DFT results

* Rb2Sn2S3 in P21/c: r2SCAN+rVV10 magnetization M 0.00 μB per atom